Simulation summary

CoS2 (Pa-3) (u: 8.1, j: 0.5, double counting: fixed, kelvin: 600) was studied in PBEsol+DMFT at 600 K with U = 8.1 eV, J = 0.5 eV and a fixed double counting, where its proportion of states on the magnetic ions at the poorer edge of the DMFT band gap, defined as 0 if the gap is absent or set by a broad band equals 0.0 %.